Computed values

| formula | space group | system | method | V/N [Å³/atom] |
|---|---|---|---|---|
| orthorhombic YScCo2Ge4 | Amm2 | treated as non-magnetic | DFT (r2SCAN) | 16.9 |